## Mg2V2O7 (P-1)
DFT (r2SCAN) results
B_static: 86 GPa
bulk modulus of elasticity at 0 K: 82 GPa
bulk modulus of elasticity at 300 K: 74 GPa
heat capacity Cp at 300 K: 201 J/(mol K)
specific heat capacity at 300 K: 0.767 J/(g K)
measured: heat capacity 203.47 J/(mol K) (triclinic, 298 K)

## kesterite-type Ag₂ZnGeS₄
DFT (r2SCAN) results
B_static: 66 GPa
bulk modulus of elasticity at 0 K: 64 GPa
bulk modulus of elasticity at 300 K: 63 GPa
heat capacity Cp at 300 K: 183.2 J/(mol K)

## h-boron nitride (BN)
r²SCAN+rVV10 results
B_static: 35 GPa
bulk modulus of elasticity at 0 K: 34 GPa
bulk modulus of elasticity at 300 K: 31 GPa
heat capacity Cp at 300 K: 19.8 J/(mol K)
specific heat capacity at 300 K: 0.794 J/(g K)
measured: bulk modulus 36.5 GPa (hexagonal (graphite-like), 300 K), heat capacity 19.7 J/(mol K) (hexagonal, 298 K)